Q: What does DFT (r2SCAN) give for KCu<sub>2</sub>F<sub>5</sub> in Pmc2<sub>1</sub>?
A: The density is 3.42 g cm⁻³, the energy relative to the most stable decomposition products is 90 meV atom⁻¹ and the atomization energy per atom is 3.72 eV per atom.

Q: What does DFT-PBEsol give for oldhamite (calcium sulphide)?
A: The density is 2.668 g cm⁻³, the average nearest-neighbor distance is 2.821 Å, the lattice parameter a is 5.642 Å and the avg. NN distance at the Ca site (6 neighbors) is 2.821 Å.
Experiment gives it a density of 2.56 g/cm³ (296.75 K) and a = 5.697 Å.

Task: estimate the DFT (r2SCAN) result for LiAs3Se5 in P-1.
Answer: density 4.58 g cm⁻³, energy relative to the most stable decomposition products 48 meV atom⁻¹ and atomization energy per atom 2.85 eV per atom

Task: estimate the vdW-DF-cx result for NbSe2 in P-6m2.
Answer: density 6.51 g cm⁻³, energy relative to the most stable decomposition products 7 meV atom⁻¹ and D(E<sub>F</sub>) 0.93 per eV per atom
In experiments on NbSe2 (2H, P63/mmc), the density is 6.3 g/cm³.